First-principles data

Formula; Symmetry; Theory; Result
YCaH₄; P4/mmm; DFT (r2SCAN); "cell volume V 73.98 Å³; number of atoms in the cell 6"
SrAg2BiF8; P-1; DFT-PBEsol; "unit cell volume 181.0 Å³; number of atoms in the cell 12"
Ge₂Ga₂Te₅; P-3m1; rev-vdW-DF2; "unit cell volume 244.0 Å³; number of formula units Z 1"
PdHfMg; P4/nmm; SevenNet-l3i5 (machine-learned potential); "unit-cell volume (6 atoms) 114.2 Å³; volume per atom 19.03 Å³"
Zn₇MgSe₈; C2; DFT (r2SCAN); "unit cell volume 740.8 Å³; number of formula units Z 2"
Co3RhAs4S4; R3; DFT (r2SCAN); "volume of the conventional unit cell (hexagonal axes, 36 atoms) 534.1 Å³; volume per atom 14.84 Å³"
NbFe2Au7; P4/nmm; DFT (r2SCAN); unit cell volume (Z = 2) 327.6 Å³
Ag2ClBr; R-3m; PET-MAD-S 1.6 (machine-learned potential); cell volume V (hexagonal axes, 12 atoms) 273.7 Å³
NaAg2; Fd-3m; DFT (r2SCAN); unit cell volume (24 atoms) 496.1 Å³
WNi; P4/mmm; DFT-PBEsol; unit-cell volume (2 atoms) 25.90 Å³
Zr₃Al; P-6m2; DFT (LDA); "unit-cell volume 82.47 Å³; number of atoms in the cell 4"
Al₃Ga₃InAs₇; Cm; PET-OMAD-S (machine-learned potential); "conventional cell volume 658.7 Å³; number of atoms in the cell 28; volume per atom 23.53 Å³"
Hf₆P₂As; P-62m; hybrid DFT (HSE06); "volume of the conventional unit cell 164.5 Å³; number of atoms in the cell 9"
LaO₂; Fm-3m; optB88-vdW; "unit cell volume (12 atoms) 192.1 Å³; volume per atom 16.01 Å³"
Cr3CN; Cmcm; DFT-PBEsol; "unit-cell volume 171.1 Å³; number of formula units Z 4"
TiAlCN; R3m; PET-MAD-S 1.6 (machine-learned potential); "volume of the unit cell (hexagonal axes) 111.6 Å³; number of atoms in the cell 12"
Pt₅Cr₃Ta₄; Amm2; DFT-PBE; "conventional cell volume 376.1 Å³; number of atoms in the cell 24; volume per atom 15.67 Å³"
SiGe; I-4m2; PET-OMat-S (machine-learned potential); "unit cell volume 69.59 Å³; number of formula units Z 2"
orthorhombic CrAs; -; PBE+D3; "unit cell volume 117.4 Å³; number of atoms in the cell 8"
CsAsF₆; R-3; DFT (r2SCAN); "unit-cell volume (hexagonal axes) 406.8 Å³; number of atoms in the cell 24"
pyrite-type RuS₂; -; DFT-PBE; "cell volume 180.4 Å³; number of atoms in the cell 12; volume per atom 15.03 Å³"
Al₂Ca₃Ge₄; C2/m; PET-OMat-S (machine-learned potential); "cell volume (Z = 2) 406.7 Å³; volume per atom 22.60 Å³"
AuSnSb2; I-42d; PET-MAD-S 1.6 (machine-learned potential); "unit cell volume 518.6 Å³; number of atoms in the cell 16; volume per atom 32.41 Å³"
TaSe₂; R-3m; optB86b-vdW; unit-cell volume (hexagonal axes, 9 atoms) 213.9 Å³